Calculated properties

Crystal, Symmetry, System, Functional, Remark, Surface energy [J m-2], lab value
Heusler Ru2MnGa, Fm-3m, "(111) surface, ending in half a plane of Ga over Ru", r²SCAN, -, 3.01, -
aragonite calcium carbonate, Pnma, "(001) slab, 4.0-Å-thick slab", PBEsol, -, 0.60, "CaCO3 (R-3c): surface energy 0.23 J/m² (single crystal, solid-vapour)"
bismuth nickel oxide Bi2NiO4, P4/ncc, "(111) slab, non-spin-polarized", r²SCAN, -, 0.68, -
MnP-type ruthenium monophosphide, -, "(101) slab, outermost layer P, subsurface P and Ru", r²SCAN, -, 1.49, -
hafnium triselenide, P21/m, (001) slab, r²SCAN+rVV10, -, 0.17, -
ordered Cd0.25Zn0.75Te, Cm, "(010) slab, 6.5-Å-thick slab", HSE06, -, 0.27, -
Ca-Sc-Au compound CaScAu4, P4/mmm, "(110) slab, 10.1-Å-thick slab", PBEsol, -, 0.90, -
titanium vanadium arsenide TiVAs, P4/nmm, "(100) slab, 8.9-Å-thick slab", r²SCAN, -, 2.09, -
VMo5B4, P4/m, (111) surface, r²SCAN, -, 3.25, -
B2 NiAl, Pm-3m, "(110) surface, no spin", r²SCAN, -, 1.78, -
Ta-Mo-Mn compound Ta2MoMn, P4/mmm, "(110) slab, 11.0-Å-thick slab", rev-vdW-DF2, doubtful: it includes the strain energy of another functional's geometry, 3.00, -
Ag7NiAl8Te15I, P1, "(-111) surface, no spin", r²SCAN, -, 0.32, -
yttrium iron germanide YFe4Ge2, P42/mnm, "(100) slab, 7.1-Å-thick slab", HSE06, doubtful: it includes the strain energy of another functional's geometry, 1.78, -
TlPa2O6, P-3m1, (0001) surface, r²SCAN+rVV10, may be polar, 1.45, -
ZrCoBi, F-43m, "(331) surface, no spin", r²SCAN, may be polar, 1.74, -
SiI2Br, C2/m, (131) surface, r²SCAN+rVV10, -, 0.12, -
Sc-Zn-Ga compound ScZnGa2, P4/mmm, (111) slab, LDA, -, 1.56, -
V-Mo compound V6Mo, R-3, "(11-20) slab, 5.6-Å-thick slab", vdW-DF-cx, doubtful: it includes the strain energy of another functional's geometry, 3.33, -
magnesium mercury cadmium sulfide MgHg2CdS4, I-42m, (001) slab, r²SCAN+rVV10, -, 0.35, -
BaMoOF4, Pbcm, "(010) surface, ending in 3 F over Ba", r²SCAN+U, -, 0.36, -
Ru-Ni compound Ru4Ni, Immm, "(010) slab, 5.5-Å-thick slab", PBEsol, -, 3.35, -
CaHfO3, R-3, "(10-11) surface, 9.1 Å film", SevenNet-l3i5+D3(BJ) (machine-learned potential), -, 1.54, -
aluminum molybdenum nitride Al5Mo7N14, Cmcm, (112) slab, r²SCAN, -, 2.50, -
Ti-W compound TiW3, Fm-3m, (221) slab, r²SCAN, -, 3.29, -
ScPo, P63/mmc, (10-11) surface, r²SCAN, -, 0.64, -
Ta6CrRu, I4/mmm, "(100) surface, 6.7 Å film", HSE06, doubtful: it includes the strain energy of another functional's geometry, 3.12, -
Sc-Mg-Cu compound Sc3MgCu8, P3m1, (20-21) slab, r²SCAN, -, 1.58, -
cadmium diphosphide, Pna21, "(100) slab, outermost layer Cd, subsurface P", r²SCAN, -, 0.49, -
Mg-Co-Ni compound Mg4CoNi, F-43m, (111) slab, r²SCAN, -, 1.05, -
Mg2Pd3Sn, P-3m1, "(11-20) surface, 11.3 Å film", PBEsol, -, 1.13, -
Sn2SiSe4, P212121, (010) slab, r²SCAN+rVV10, -, 0.25, -
SbSiSe3, P-31m, (0001) surface, r²SCAN+rVV10, -, 0.14, -